Calculated properties

Within r2SCAN, harmonic, As₃Ba₅ClO₁₂ apatite is found to have a vibrational entropy at 298 K by r2SCAN of 567 J/(mol K), a lowest phonon among the waves that double the cell (negative if imaginary) by r2SCAN of 38 cm⁻¹, a highest phonon at Γ without the LO shift by r2SCAN of 851 cm⁻¹, a mean phonon frequency by r2SCAN of 313 cm⁻¹, a zero-point energy by r2SCAN of 58.3 meV per atom and a most imaginary phonon (negative, or 0 if there is none) by r2SCAN of 0 cm⁻¹. YbPtGe in Pnma was studied in r2SCAN, harmonic, where its vibrational entropy at 298 K by r2SCAN equals 126.9 J/(mol K), its lowest phonon among the waves that double the cell (negative if imaginary) by r2SCAN equals 39 cm⁻¹, its highest phonon at Γ without the LO shift by r2SCAN equals 214 cm⁻¹, its mean phonon frequency by r2SCAN equals 115 cm⁻¹, its zero-point energy by r2SCAN equals 21.5 meV per atom and its most imaginary phonon (negative, or 0 if there is none) by r2SCAN equals 0 cm⁻¹.